Computed values

[r2SCAN+rVV10] NaLaIn2Br6 in #146: electron mass m* in the basal (ab) plane = 43 m₀, effective electron mass in the c direction = 21 m₀
[r²SCAN] Be2(BO3)Cl in #167: electron mass m* in the basal (ab) plane = 0.52 m₀, effective electron mass in the c direction = 0.50 m₀
[r²SCAN] Cm3Re2O10 in C2/m: electron effective mass along the b axis = 1.6 m₀, effective electron mass at 3° to the a direction = 10 m₀
[r²SCAN] CsAg(BF4)2 in R-3: electron mass m* in the basal (ab) plane = 0.81 m₀, effective electron mass in the c direction = 1.0 m₀
[r2SCAN+U] Ni3(AsO4)2 in Cmce: electron effective mass along the b axis = 0.37 m₀, electron effective mass along [100] = 0.39 m₀, effective electron mass in the c direction = 0.40 m₀
[r²SCAN] cesium carbonate (Cs2CO3) in #194: electron mass m* in the basal (ab) plane = 0.63 m₀, effective electron mass in the c direction = 0.39 m₀
[r2SCAN+rVV10] Cs2BeGeSe4 in Fddd: electron effective mass along [100] = 0.56 m₀, electron effective mass along the b axis = 1.4 m₀, effective electron mass in the c direction = 20 m₀
[r²SCAN] rhodium trifluoride (RhF3) in #36: electron effective mass along [100] = 1.1 m₀, effective electron mass in the c direction = 3.4 m₀, electron effective mass along the b axis = 3.5 m₀
[r²SCAN] TiGe2O6 in #15: effective mass of electrons at an angle of 3° to the crystallographic c axis = 2.9 m₀, electron effective mass along the b axis = 3.1 m₀, effective electron mass at 3° to the a* axis = 3.4 m₀
[r2SCAN+U] Cr2PaNpO8 in #5: effective mass of electrons at an angle of 13° to the crystallographic c axis = 16 m₀
[r2SCAN+rVV10] CdInAsS in #160: electron mass m* in the basal (ab) plane = 0.065 m₀, effective electron mass in the c direction = 0.094 m₀
[r2SCAN+rVV10] scandium(III) selenide (Sc2Se3) in #166: electron mass m* in the basal (ab) plane = 0.61 m₀, effective electron mass in the c direction = 0.93 m₀
[r²SCAN] barium tetraborate (BaB4O7) in #31: effective electron mass in the c direction = 1.1 m₀, electron effective mass along [100] = 2.4 m₀, electron effective mass along the b axis = 4.2 m₀
[r²SCAN] Cs5AgF6 in #12: m_e* at 4° from [10−1] = 0.56 m₀, electron effective mass along the b axis = 0.61 m₀, m_e* at 3° from [101] = 0.63 m₀
[r²SCAN] CuMg30AlO32 in P4/mmm: electron mass m* in the basal (ab) plane = 0.38 m₀, effective electron mass in the c direction = 0.39 m₀
[r2SCAN+rVV10] C24H16Cl2Cu2N2O2 in #2: effective electron mass at 3° to the a direction = 3.7 m₀, electron effective mass at 11° from the normal to the ab plane = 6.8 m₀